DFT results

Sr2Zn4AlGaGe2 [Amm2] was studied in PET-OMAD-S (machine-learned potential), where its conventional cell volume equals 394.4 Å³ and its number of atoms in the cell equals 20. NiCu2 [Cmcm] was studied in HSE06, where its conventional cell volume equals 136.8 Å³ and its number of atoms in the cell equals 12. Mo₂Se₅TeZr [No. 156] was studied in r2SCAN+rVV10, where its conventional cell volume (Z = 1) equals 204.9 Å³. ordered Zn₀.₅Cd₀.₅Al₂O₄ [No. 216] was studied in PBEsol, where its conventional cell volume (56 atoms) equals 564.4 Å³. tetragonal PtS was studied in r2SCAN+rVV10, where its conventional cell volume (Z = 2) equals 73.80 Å³. SiSeH2 [P4/mmm] was studied in PET-OMAD-S (machine-learned potential), where its conventional cell volume equals 53.89 Å³ and its number of formula units Z equals 1. Br₂Cl₄FeMo [No. 15] was studied in r2SCAN+U+rVV10, where its conventional cell volume (Z = 4) equals 812.8 Å³ and its volume per atom equals 25.40 Å³. Within r2SCAN+U, TbCrTeO6 [P-31c] is found to have a conventional cell volume (Z = 2) of 222.5 Å³ and a volume per atom of 12.36 Å³. Within GFN1-xTB (tight binding), SnGe2Si5 [P3m1] is found to have a conventional cell volume of 188.2 Å³ and a number of formula units Z of 1. Within r2SCAN, NaCoCr2O8 [C2/m] is found to have a conventional cell volume (Z = 2) of 297.8 Å³. Within r2SCAN, Ag₄AlEu [No. 187] is found to have a conventional cell volume (Z = 1) of 125.3 Å³ and a volume per atom of 20.88 Å³. Nb2Te [P4/nmm] was studied in optB88-vdW, where its conventional cell volume equals 135.7 Å³ and its number of atoms in the cell equals 6. antifluorite Ca₂Si was studied in r2SCAN, where its conventional cell volume equals 367.1 Å³, its number of formula units Z equals 4 and its volume per atom equals 30.59 Å³. Ag₂HgS₄Si [No. 121] was studied in PET-OMAD-S (machine-learned potential), where its conventional cell volume equals 346.9 Å³, its number of atoms in the cell equals 16 and its volume per atom equals 21.68 Å³. Ag₂CdSnTe₄ [No. 121] was studied in r2SCAN+rVV10, where its conventional cell volume (16 atoms) equals 532.8 Å³ and its volume per atom equals 33.30 Å³. Within PBE, Cs₂H₆KSc [No. 225] is found to have a conventional cell volume (Z = 4) of 826.2 Å³. Within HSE12s, Nb₂TaTiW₄ [No. 166] is found to have a conventional cell volume (hexagonal axes) of 395.2 Å³ and a number of formula units Z of 3. Within PBEsol+D3(BJ), KNaAg2Se2 [P-3m1] (remark: doubtful: it relaxed to a cell whose proportions differ from the given one's by over 8%) is found to have a conventional cell volume (6 atoms) of 131.5 Å³ and a volume per atom of 21.92 Å³. Within PET-OMat-S (machine-learned potential), Fe5Sb3As [Imm2] is found to have a conventional cell volume (Z = 2) of 288.7 Å³ and a volume per atom of 16.04 Å³. Rh6Al6Si2Ge [R-3] was studied in HISS, where its conventional cell volume (hexagonal axes) equals 660.7 Å³ and its number of formula units Z equals 3. LiHf(CN2)N [R-3m] was studied in r2SCAN, where its conventional cell volume (hexagonal axes, 36 atoms) equals 416.2 Å³ and its volume per atom equals 11.56 Å³. Within rVV10, C₈H₁₀N₂O₆ [No. 1] is found to have a conventional cell volume of 235.4 Å³ and a number of atoms in the cell of 26. Within GFN1-xTB (tight binding), CoNi₃Si₈ [No. 47] is found to have a conventional cell volume (Z = 1) of 174.8 Å³. BiCa₃I₃ [No. 214] was studied in r2SCAN+rVV10, where its conventional cell volume equals 2069 Å³ and its number of formula units Z equals 8.